Simulation summary

| Crystal | Space group | Functional | Result |
|---|---|---|---|
| Ba3GeS5 | I4/mcm | r2SCAN+rVV10 | germanium electric field gradient (V_zz) -1.54 ×10²¹ V/m²; EFG asymmetry (Ge) 0.00; magnitude of C_Q(Ge) 7.28 MHz; highest nuclear quadrupole resonance frequency of germanium 1.21 MHz |
| La-Pt-In compound LaPt2In3 | P6/mmm | DFT-r2SCAN | lanthanum electric field gradient (V_zz) 10.2 ×10²¹ V/m²; EFG asymmetry (La) 0.00; magnitude of C_Q(La) 50.7 MHz; highest nuclear quadrupole resonance frequency of lanthanum 10.9 MHz; indium electric field gradient (V_zz) -11.3 ×10²¹ V/m²; EFG asymmetry (In) 0.23 |
| Cs2Ag2TiTe4 (cesium silver titanium telluride) | C222 | r2SCAN+rVV10 | cesium electric field gradient (V_zz) -4.07 ×10²¹ V/m²; EFG asymmetry (Cs) 0.44; magnitude of C_Q(Cs) 0.337 MHz; highest nuclear quadrupole resonance frequency of cesium 0.071 MHz; titanium electric field gradient (V_zz) -1.08 ×10²¹ V/m²; EFG asymmetry (Ti) 0.03 |
| ScF3 | Pm-3m | DFT-r2SCAN | scandium electric field gradient (V_zz) 0.00 ×10²¹ V/m²; fluorine electric field gradient (V_zz) 5.85 ×10²¹ V/m²; EFG asymmetry (F) 0.00 |
| MnTi4Te8 (manganese titanium telluride) | C2/m | r2SCAN+rVV10 | manganese electric field gradient (V_zz) -2.11 ×10²¹ V/m²; EFG asymmetry (Mn) 0.20; magnitude of C_Q(Mn) 16.8 MHz; highest nuclear quadrupole resonance frequency of manganese 5.00 MHz |
| Ca4AgAuN2 | Amm2 | DFT-r2SCAN | silver electric field gradient (V_zz) 5.55 ×10²¹ V/m² |
| Mg2Pd4Pt2P (magnesium palladium platinum phosphide) | I4/mmm | DFT-r2SCAN | magnesium electric field gradient (V_zz) 0.37 ×10²¹ V/m²; EFG asymmetry (Mg) 0.00; magnitude of C_Q(Mg) 1.77 MHz; highest nuclear quadrupole resonance frequency of magnesium 0.530 MHz; phosphorus electric field gradient (V_zz) -2.11 ×10²¹ V/m²; EFG asymmetry (P) 0.00 |
| InSI | P2_1/c | r2SCAN+rVV10 | indium electric field gradient (V_zz) -8.97 ×10²¹ V/m²; EFG asymmetry (In) 0.76; magnitude of C_Q(In) 167 MHz; highest nuclear quadrupole resonance frequency of indium 26.5 MHz; sulfur electric field gradient (V_zz) -8.11 ×10²¹ V/m²; EFG asymmetry (S) 0.52 |
| C12H12BN8Tl | P-1 | r2SCAN+rVV10 | thallium electric field gradient (V_zz) -19.1 ×10²¹ V/m²; EFG asymmetry (Tl) 0.14; boron electric field gradient (V_zz) -0.102 ×10²¹ V/m²; EFG asymmetry (B) 0.94; magnitude of C_Q(B) 0.100 MHz; highest nuclear quadrupole resonance frequency of boron 0.057 MHz |
| Ca-Pd-Zn-Ga compound Ca2Pd2ZnGa | Ibam | DFT-r2SCAN | calcium electric field gradient (V_zz) 0.81 ×10²¹ V/m²; EFG asymmetry (Ca) 0.05; magnitude of C_Q(Ca) 0.797 MHz; highest nuclear quadrupole resonance frequency of calcium 0.171 MHz; palladium electric field gradient (V_zz) 1.25 ×10²¹ V/m²; EFG asymmetry (Pd) 0.41 |
| Sr-Pt-Zn compound SrPtZn2 | Pnma | DFT-r2SCAN | strontium electric field gradient (V_zz) 4.26 ×10²¹ V/m²; EFG asymmetry (Sr) 0.90; magnitude of C_Q(Sr) 31.4 MHz; highest nuclear quadrupole resonance frequency of strontium 4.88 MHz; zinc electric field gradient (V_zz) 10.1 ×10²¹ V/m²; EFG asymmetry (Zn) 0.48 |
| Na2Li3TlI6 (sodium lithium thallium iodide) | C2/m | r2SCAN+rVV10 | sodium electric field gradient (V_zz) -0.174 ×10²¹ V/m²; EFG asymmetry (Na) 0.54; magnitude of C_Q(Na) 0.437 MHz; highest nuclear quadrupole resonance frequency of sodium 0.229 MHz; thallium electric field gradient (V_zz) -2.79 ×10²¹ V/m²; EFG asymmetry (Tl) 0.89 |
| LaAg3(CN)6·3H2O | P6_3/mcm | r2SCAN+rVV10 | nitrogen electric field gradient (V_zz) -7.17 ×10²¹ V/m²; EFG asymmetry (N) 0.05; magnitude of C_Q(N) 3.54 MHz; highest nuclear quadrupole resonance frequency of nitrogen 2.70 MHz; hydrogen electric field gradient (V_zz) 3.82 ×10²¹ V/m²; EFG asymmetry (H) 0.14 |
| V4SiTe4S4 | F-43m | DFT-r2SCAN | vanadium electric field gradient (V_zz) -2.39 ×10²¹ V/m²; EFG asymmetry (V) 0.27; magnitude of C_Q(V) 3.00 MHz; highest nuclear quadrupole resonance frequency of vanadium 0.638 MHz; silicon electric field gradient (V_zz) 0.058 ×10²¹ V/m²; EFG asymmetry (Si) 0.00 |
| Ba3ScIn4 | P4/mmm | DFT-r2SCAN | scandium electric field gradient (V_zz) 2.30 ×10²¹ V/m²; EFG asymmetry (Sc) 0.00; magnitude of C_Q(Sc) 12.2 MHz; highest nuclear quadrupole resonance frequency of scandium 2.62 MHz |
| Sc2HfInC (scandium hafnium indium carbide) | P4/mmm | DFT-r2SCAN | scandium electric field gradient (V_zz) -9.80 ×10²¹ V/m²; EFG asymmetry (Sc) 0.15; magnitude of C_Q(Sc) 52.2 MHz; highest nuclear quadrupole resonance frequency of scandium 11.2 MHz; hafnium electric field gradient (V_zz) -64.7 ×10²¹ V/m²; EFG asymmetry (Hf) 0.00 |